According to r²SCAN+rVV10 with HSE06 band edges, the rhombohedral Ba2PCl(0001)/tetragonal SnO2(100) heterojunction, coincidence cell 2 has a valence band lineup (Ba2PCl measured from SnO2) of 2.93 eV and a conduction band lineup (Ba2PCl measured from SnO2) of 1.89 eV.

According to r²SCAN+rVV10, hexagonal InGaO3(0001) grown on benitoite-type BaTiSi3O9(0001) has a shortest interatomic distance across the interface of 1.58 angstrom and a dipole potential step across the interface of -0.92 eV.

At the LDA level, N substituting for O (site 1 of 6) in Zr3HfO8 [Pmm2] (6.25% N) shows a total spin moment ms of the cell of 1 Bohr magnetons and a largest local spin magnetic moment μ_spin of 0.266 Bohr magnetons.

According to r2SCAN, In4NPAs2 [R3m, rhombohedral] has a lattice constant a of 4.090 angstrom, a c lattice constant of 40.38 angstrom, a ρ of 5.571 g cm⁻³, a mean distance to the closest neighbouring atom of 2.441 angstrom, a shortest P–neighbor distance in the first coordination shell of 2.524 angstrom and a maximum distance from P to its first-shell neighbors of 2.562 angstrom.

At the r²SCAN + SOC level, Rb3KAu2H6 [P-3m1, trigonal] shows a spin splitting ΔEVB of 0.00 meV, a VB spin-splitting coefficient α of 0.00 eV Å, a spin splitting ΔCB of 0.00 meV and a linear spin-splitting coefficient of the conduction band of 0.00 eV Å.

At the r²SCAN+rVV10 level, Ba5Bi2P [C2/c] (remark: metallic, and in good metals electrons carry most of the heat) shows a bulk-to-shear modulus ratio of 2.16, a longitudinal wave velocity of 2.76 km/s, a transverse sound velocity of 1.48 km/s, an average elastic wave velocity vm of 1.65 km/s, a Debye temperature (ΘD) of 139 K and a minimum phonon thermal conductivity of 0.26 W/m-K.

At the r²SCAN+U level, Co10Ge3O16 [R-3m, rhombohedral] shows a magnetization M of 0.4 Bohr magnetons per atom.

According to r²SCAN with HSE06 band edges, Br on O's site in TbBi2O4Br [P4/mmm] (in the growth that favours it most) has a defect formation energy of the +1 charge state for EF at the valence band edge of 0.94 eV and a defect formation energy of the 0 charge state for EF at the valence band edge of 3.20 eV.

According to r2SCAN, Rh4Pt8In [C2/m, monoclinic] has a computed energy gap including spin-orbit interaction of 0.00 eV.

According to r2SCAN, Ca2RuSnN [P4/mmm, tetragonal] has an elastic stiffness C11 of 131 GPa, an elastic stiffness C12 of 5.9 GPa, an elastic stiffness C13 of 55.2 GPa, an elastic stiffness C33 of 276 GPa and an elastic stiffness C44 of 55.5 GPa.

According to r2SCAN, Fr2KCdF6 [Fm-3m] has a computed energy band gap of 0.0 eV.

According to r²SCAN + SOC, positive charge carriers (holes) in AgCu2VSe4 [P-42m, tetragonal] (remark: The undoped crystal's own electrons and holes change the coefficient by 10 μV/K or more up to 10¹⁹ per cm³ at 900 K, and the second set's often at heavier doping and lower temperature too. Those values hang on the gap, and on giving electrons and holes the same relaxation time. r2SCAN usually makes a gap too narrow. HSE06 gives these bands a gap of 1.59 eV) has a maximum power factor divided by relaxation time at room temperature of 11 ×10¹⁰ W/(m K² s), a maximum power factor divided by relaxation time at 600 K of 32 ×10¹⁰ W/(m K² s) and a maximum power factor divided by relaxation time at 900 K of 50 ×10¹⁰ W/(m K² s).